First-principles data

Crystal	Space group	measured	Theory	Remark	Formation energy [eV atom⁻¹]
YAu3P	P4mm	-	DFT (r2SCAN)	-	-0.56
Ba4AuTe3	Pmmm	-	r²SCAN+rVV10	-	-1.68
ordered MnSi0.5Ge0.5	P2_1	-	DFT (PBEsol)	-	-0.36
IrSb	P63/mmc	-	r²SCAN+SOC	-	-0.23
Pb2RbCl5	P2_1/c	-	DFT (PBEsol)	-	-1.43
Ba3Sn2SbO9	P-3m1	-	DFT (r2SCAN)	-	-2.37
YScGe2	Amm2	-	MACE-MPA-0 (machine-learned potential)	-	-0.84
In9Se8	P-6m2	-	r²SCAN+rVV10	-	-0.53
CuInSnSe4	Imma	-	MS2	-	-0.39
NbZrSr2O6	I4/m	-	TM	doubtful: it includes the strain energy of another functional's geometry	-3.16
MgNaRbBr3Cl	Pmc2_1	-	DFT (r2SCAN)	-	-1.90
ZnTl2KF5	Immm	-	DFT (r2SCAN)	-	-2.37
Ca2Sc2O5	C2/m	-	r²SCAN+D3(BJ)	doubtful: it includes the strain energy of another functional's geometry	-3.58
Y2GeSe	I4_1/amd	-	r²SCAN+rVV10	-	-1.66
CdI2-type TiCl2	P-3m1	formation enthalpy = -515.5 kJ/mol (298.15 K)	DFT (PBEsol)	-	-1.55
RhGaSe3	Pnma	-	r²SCAN+rVV10	-	-0.60